First-principles data

With r²SCAN with HSE06 band edges, we obtain for interstitial vanadium in α-Zn₂V₂O₇ [C2/c] (remark: further charges may be stable) a (3+/2+) defect level above the top of the valence band of 2.22 eV, a (3+/2+) defect level below the bottom of the conduction band of 1.82 eV, a (2+/+) defect level above the top of the valence band of 2.67 eV and a (2+/+) defect level below the bottom of the conduction band of 1.36 eV. Calculations on the vanadium tungsten oxide VWO₄ [Cmmm] with DFT (r2SCAN) yield a magnetization M of 0.37 μB/atom. With DFT (r2SCAN), we obtain for Ti₃NiRh₂GaAl₂ [Amm2] an optical absorption per unit volume of a small spherical particle in water between 400 and 700 nm of 11 μm²/μm³ and an optical absorption per unit volume of a small spherical particle in water between 700 and 1350 nm of 3.4 μm²/μm³. Calculations on CB electrons in rubidium arsenide Rb₃As [P6₃/mmc] with r²SCAN+SOC (remark: The undoped crystal's own electrons and holes change the coefficient by 10 μV/K or more up to 10¹⁸ per cm³ at 300 K, up to 10¹⁹ at 600 K and up to 10¹⁹ at 900 K, and the second set's often at heavier doping and lower temperature too. Those values hang on the gap, and on giving electrons and holes the same relaxation time. r2SCAN usually makes a gap too narrow. HSE06 gives these bands a gap of 0.39 eV) yield a (PF/τ)_max (900 K, abs(S) ≥ 100 μV/K) of 7.5 ×10¹⁰ W/(m K² s). Calculations on MgCd5S6 [Cm] (-1.2% biaxial strain in the (010) plane) with BEEF-vdW yield a strain energy per atom of 2.201 meV/atom and an avg. in-plane stress (+ = tension) of -0.966 GPa. Calculations on Bi₂O₂Se [I4/mmm] (+3% biaxial strain in the (100) plane, other dimensions held) with DFT-PBEsol yield a lowest optical-branch frequency at the BZ center (negative for an imaginary mode) of -41.66 cm^-1. Calculations on Ga₃Al₂P₄Sb [R3m] with MACE-MPA-0 (machine-learned potential) (remark: without LO-TO splitting) yield a highest optical phonon frequency at Γ of 428 cm^-1. Calculations on the sodium lanthanum selenide NaLaSe₂ [I4₁/amd] with r²SCAN+rVV10 yield a magnetization M of 0.00 μB/atom. Calculations on SrLi2GeS2Se2 [C2] (+1% biaxial strain in the (001) plane) with DFT (r2SCAN) yield a distance from Sr to its farthest first-shell neighbor of 3.332 Å and a perpendicular strain ε⊥ along the (001) normal of -0.650 %. With r²SCAN+U, we obtain for the cesium cerium bromide Cs₂CeBr₅ [Pnma] a Ce–Br nearest-neighbor distance of 2.93 Å and a Cs–Br nearest-neighbor distance of 3.59 Å. With DFT (r2SCAN), we obtain for the cesium rhodium fluoride CsRhF₆ [R3̄] a me* (∥ ab) of 34 mₑ and an electron effective mass me* along the c direction of 36 mₑ. Calculations on the lithium copper fluoride Li₃Cu₄F₁₂ [Im3̄] with DFT (r2SCAN) yield a density of states at the Fermi level of 0.26 per eV per atom.